formula	theory	cell volume V (46 atoms) [Å³]
vasilite (Pd₁₆S₇)	r²SCAN	725.9